Computed values

r2SCAN meta-GGA gives Zr3C2P [P63/mmc] a permittivity at 633 nm (ε1) of 12 and a permittivity at 633 nm (ε2) of 22.
r2SCAN meta-GGA gives SrAgO2 (strontium silver oxide) [P4/mmm, #123] (uniaxial [001] strain of +0.8%) a density of states within about 0.2 eV of the Fermi level of 0.151 states/eV per atom, a mean Fermi velocity of 8.498 10⁵ m/s, an energy relative to the unstrained cell of 0.405 meV/atom and a uniaxial stress, positive in tension of 1.079 GPa.
r2SCAN+rVV10 gives BaGe6 (barium germanide) [R-3m, #166] a density of 5.48 g/cm³, an energy above competing phases of 73 meV/atom, a cohesive energy of 4.00 eV/atom and a states at Fermi level of 0.05 per eV per atom.
HSE06+D3 predicts that MgSn2O5 (magnesium tin oxide) [Cmcm, #63] has a formation energy of -2.01 eV per atom.
r2SCAN+U gives FeAlTiO5 [Cmc21] (at 300 K) a frequency below which heat is carried (50%) of 74 cm-1 and a frequency below which heat is carried (90%) of 209 cm-1.
r2SCAN meta-GGA predicts that the Mo-Pd-Pt compound MoPd3Pt4 [I4/mmm, #139] has a magnetic moment of 0.06 μB per atom.
r2SCAN meta-GGA gives the Ca-Ag-Zn compound Ca2Ag3Zn [Cm, #8] a shear modulus of 19.2 GPa, a Young's modulus of 51.5 GPa, a Poisson ratio of 0.34, a density of 5.79 g/cm³, a hydrostatic bulk modulus of 53.7 GPa and a universal anisotropy index of 0.35.
HSE06 hybrid DFT gives RaY2CoO5 [Immm] a sizes of the largest moments within atomic spheres (Co) of 2.48 μB.
r2SCAN+rVV10 predicts that amorphous Si0.76Zr0.24O1.33N0.44 (remark: a learned potential made the glass) has a harmonic heat capacity (100 K) of 0.207 J/(g K), a harmonic heat capacity (150 K) of 0.334 J/(g K), a harmonic heat capacity (200 K) of 0.441 J/(g K), a harmonic heat capacity (250 K) of 0.531 J/(g K), a harmonic heat capacity (300 K) of 0.604 J/(g K) and a harmonic heat capacity (400 K) of 0.714 J/(g K).
r2SCAN meta-GGA gives Ca3MgO4 (calcium magnesium oxide) [Cmmm, #65] an electron Frohlich coupling of 2.69, an electron polaron binding of 189 meV, an electron polaron mass of 1.1 m_e, a hole Frohlich coupling of 4.11, a hole polaron binding of 296 meV and a hole polaron mass of 4.4 m_e.
r2SCAN meta-GGA gives ZnIn2S2Se2 [P1] (at 8 GPa) a volume of 22.2 Å³ per atom.
HSE06 + SOC predicts that Ti2Ni2AlSb (titanium nickel aluminum antimonide) [I-42d, #122] has a undoped carriers of each sign (600 K) of 1.9e+17 per cm³ and a undoped carriers of each sign (900 K) of 4.9e+18 per cm³.
r2SCAN meta-GGA predicts that LaPtGe2 (lanthanum platinum germanide) [Immm, #71] has a density of 9.53 g/cm³, an energy above competing phases of 20 meV/atom, a cohesive energy of 5.33 eV/atom and a states at Fermi level of 0.31 per eV per atom.
HSE06 hybrid DFT gives Mo2Sn3Ge (molybdenum tin germanide) [Fmm2, #42] (lattice fixed to that of Mo2Sn3Pb) (remark: without LO-TO splitting) a highest zone-center phonon of 219 cm⁻¹.
r2SCAN+U shifted to the HSE06 gap gives Na4NiRuO6 [C2] a refractive index at long wavelengths of 2.36, an electronic permittivity of 5.56, a refractive index at 589 nm of 3.30, a birefringence at long wavelengths of 0.411, a birefringence at 589 nm of 1.782 and an onset of direct absorption at 1 per μm of 2.05 eV.
r2SCAN meta-GGA predicts that the Ca-Mg-Ni compound Ca3Mg2Ni13 [R-3m, #166] has a density of 6.25 g/cm³, an energy above competing phases of 19 meV/atom, a cohesive energy of 4.01 eV/atom and a states at Fermi level of 0.71 per eV per atom.